Calculated properties

r²SCAN run on ScFeB4 (space group Pbam) finished: worst-axis ρ_0λ = 26.7 ×10⁻¹⁶ Ω m²
HSE06 run on bixbyite In2O3 (space group Ia-3), Ga on In's site next to Ga on In's site finished: pair binding energy for Ga_In[0] + Ga_In[+] → (Ga_In–Ga_In)[+] (isolated defects minus complex) = 0.20 eV, pair binding energy for Ga_In[0] + Ga_In[0] → (Ga_In–Ga_In)[0] (isolated defects minus complex) = -0.13 eV
r²SCAN run on Zn2GeSiN4 (space group I-4) finished: rms atomic displacement of zinc per Cartesian direction at 0 K = 0.039 Å, rms atomic displacement of germanium per Cartesian direction at 0 K = 0.032 Å, rms atomic displacement of silicon per Cartesian direction at 0 K = 0.038 Å, rms atomic displacement of nitrogen per Cartesian direction at 0 K = 0.048 Å
r2SCAN+D4 run on Al4SbAs3 (space group Amm2) finished: formation enthalpy = -0.5 eV/atom
HSE06 run on Rb3NaNp2Te6 (space group C2/m) finished: calculated minimum direct energy gap = 1.70 eV
r2SCAN+rVV10 run on Ba2CaAu3Bi4 (space group P-4m2) finished: modulus of elasticity in shear = 19.2 GPa, Young's modulus E = 51.5 GPa, Poisson's coefficient ν = 0.34, volumetric mass density = 9.60 g/cm³, hydrostatic bulk modulus = 53.4 GPa, elastic anisotropy index Aᵁ = 0.03
r2SCAN+SOC run on Ca2GaAl2 (space group C2/m), neutral Al monovacancy (4-fold site), vs. pure elements, 30 atoms/cell finished: defect formation enthalpy ΔH_f = 1.3 eV
r²SCAN run on Cs2NaMn(CN)6 (space group P2_1/c) finished: T_Curie = 1.7 K, magnetic transition temperature from mean-field theory (MFT) = 2.2 K, Curie-Weiss temperature θ_CW = 2.2 K, magnon band width = 1.1 meV, spin wave stiffness parameter D_sw = 5.4 meV Å², magnetic exchange stiffness (A_ex) = 0.01 pJ/m
r2SCAN with HSE06 band edges run on interface between V2AlC and CdTe(001) (remark: this method failed its lab check) finished: n-type Schottky barrier = 0.83 eV, p-type Schottky barrier = 0.42 eV
r²SCAN run on Ca5Nb4O15 (space group P-3m1) finished: m*_DOS (electrons) = 1.8 m0, effective conduction band density of states (300 K) = 6.3e+19 cm⁻³, energy offset of the second conduction band from the first = 0.00 eV, hole effective mass m_p* = 3.3 m0, valence-band density-of-states effective mass = 2.9 m0, valence-band effective DOS at 300 K = 1.2e+20 cm⁻³
r2SCAN+rVV10 run on TlNpBr4 (space group C2/c), Mössbauer hyperfine parameters of 237Np finished: neptunium isomer shift referenced to NpAl2 = 29 mm/s
r²SCAN run on MgIr3Si7 (space group R-3c) finished: imaginary part of the dielectric constant due to interband transitions at 0.5 eV = 27, imaginary part of the dielectric constant due to interband transitions at 0.75 eV = 8.3, imaginary part of the dielectric constant due to interband transitions at 1 eV = 6.2, imaginary part of the dielectric constant due to interband transitions at 1.25 eV = 7.9, imaginary part of the dielectric constant due to interband transitions at 1.5 eV = 13, imaginary part of the dielectric constant due to interband transitions at 2 eV = 12
r²SCAN run on AuGaO2 (space group R-3m) finished: effective mass of holes in the a–b plane = 0.35 m0, c-axis hole effective mass = 1.3 m0
HSE06 run on ordered Hf0.5Zr0.5Re2 (space group F-43m) finished: lowest zone-centre optic mode frequency (negative when imaginary) = 117.8 cm^-1
r2SCAN+rVV10 with HSE06 band edges run on BaTb2S4 (space group Pnma), interstitial Tb, growth conditions giving the lowest defect formation energy (remark: further charges may be stable) finished: defect formation energy E^f for a mid-gap Fermi level = 0.47 eV
r2SCANh run on Ag8Al7WO16 (space group P-3m1) (remark: the magnetic order is undecided) finished: maximum local magnetic moment = 1.29 μB, saturation magnetisation μ_0M_s = 0.10 T, energy by which FM order is favored over the best competing order = 5 meV per magnetic atom
r2SCAN+rVV10 run on amorphous 66SnO2–20SiO2–14MgO (mol%) (remark: a learned potential made the glass) finished: Cahill-Pohl lower limit to the thermal conductivity at 300 K = 1.0 W/mK, κ_min (Cahill-Pohl, high-T limit) = 1.1 W/mK, longitudinal speed of sound = 5.37 km/s, transverse sound speed c_T = 2.87 km/s
r2SCAN+U run on Na3CrO4 (space group P2_1) finished: average chromium spin moment with its induced spin polarisation included = 1 μB
r2SCAN shifted to the HSE06 gap run on AuAsOS (space group P2_1) finished: index of refraction for b-polarized light (589 nm) = 2.38, RI at 589 nm (40° from the c axis) = 2.57, index of refraction at 589 nm along a principal axis tilted 32° from a = 2.60
HSE06 + spin-orbit coupling run on rock-salt LaAs (space group Fm-3m), holes finished: thermopower S with 1e+18 carriers/cm³ at 900 K = -44 uV/K, thermopower S with 1e+19 carriers/cm³ at 900 K = -38 uV/K, thermopower S with 1e+20 carriers/cm³ at 900 K = 31 uV/K, thermopower S with 1e+21 carriers/cm³ at 900 K = 109 uV/K
PBEsol run on Co2FeAl (space group Fm-3m) finished: room-temperature resistivity = 5 μΩ-cm
r2SCAN+rVV10 run on Ag2TeI4 (001) (space group I4/m) (remark: perhaps lowered by a distortion) finished: specific surface energy = 0.3 J/m2
r2SCAN+U+rVV10 run on TlAgMnI4 (space group I-4) finished: E_above_hull = 73 meV/atom, volumetric mass density = 5.43 g/cm³, ΔH_f (incl. SOC) = -0.546 eV/atom
HSE06 run on Sr3PtAs2 (space group R-3c) finished: magnetic moment = 0.0 μB/atom